Simulation summary

Q: What does r2SCAN+rVV10 give for AlGaSrSe4 (space group P4/nbm) (calculated at 600 K)?
A: The 50% thermal conductivity accumulation frequency at 100 nm grain size is 52 cm⁻¹ and the 90% thermal conductivity accumulation frequency at 100 nm grain size is 144 cm⁻¹.